Simulation summary

crystal & space group & functional & remark & total spin moment [μB/formula unit] \\
\hline
triclinic BaGa$_2$SnSe$_6$ & P1, No. 1 & r²SCAN & - & 0.00 \\
rhombohedral YWN$_3$ & R3c, No. 161 & r²SCAN & - & 0.00 \\
orthorhombic Cs$_2$Li$_3$FeO$_4$ & Ibam, No. 72 & r2SCAN+U & - & 0.00 \\
monoclinic americium disulfide & P2$_1$/c, No. 14 & r²SCAN & - & 6.0 \\
rhombohedral CuCo$_3$Pd$_2$Se$_8$ & R3m, No. 160 & r²SCAN & - & 0.00 \\
dyscrasite (Ag$_3$Sb) & Pmm2, No. 25 & r²SCAN & - & 0.00 \\
tetragonal MnCo$_2$Sn & P4/mmm, No. 123 & GGA-PBEsol & - & 5.00 \\
hexagonal NpSeF & P$\bar{6}$m2, No. 187 & r²SCAN & - & 0.00 \\
Cs3CuAu2As2 & C2/m & r²SCAN & - & 0.00 \\
rhombohedral KCuZnAs & R3m, No. 160 & r2SCAN+rVV10 & the magnetic order is undecided & 0.7 \\
La2VAlO6 & P4/mmm & GGA-PBEsol & another spin order may be lower & 1.72 \\
Mg8CuAs6 & P31m & r²SCAN & - & 0.00 \\
Mn(BF4)2 & Pnma & r2SCAN+U & the magnetic order is undecided & 0.00 \\
FeP2F12 & I-42d & r²SCAN & another spin order may be lower & 4.00 \\
tetragonal BaPtSn$_3$ & I4mm, No. 107 & r²SCAN & - & 0.00 \\
monoclinic CaY$_2$ZrTe$_6$ & C2/m, No. 12 & r2SCAN+rVV10 & - & 0.00 \\
rhombohedral copper chromium diselenide & R3m, No. 160 & HSE12 & other calculations of this phase find no net moment & 3.0 \\
Fe2Ga2S5 & P63/mmc & r2SCAN+rVV10 & the magnetic order is undecided & 0.00 \\
rhombohedral NaY$_2$CuTe$_4$ & R3m, No. 160 & r2SCAN+rVV10 & - & 0.00 \\
cubic uranium trisilicide & Pm$\bar{3}$m, No. 221 & r2SCAN+rVV10 & in its own antiferromagnetic order & 0.00 \\
Sr3Ca3Ti2Ge4O18 & P1 & r²SCAN & - & 0.00 \\
cubic FeCoPt$_6$ & Fm$\bar{3}$m, No. 225 & PBEsol+SOC & another spin order may be lower & 6.93 \\
Zr10Ga3Sb3 & P-62m & r²SCAN & - & 0.00 \\
SrIrGa4 & Pmma & r²SCAN & - & 0.00 \\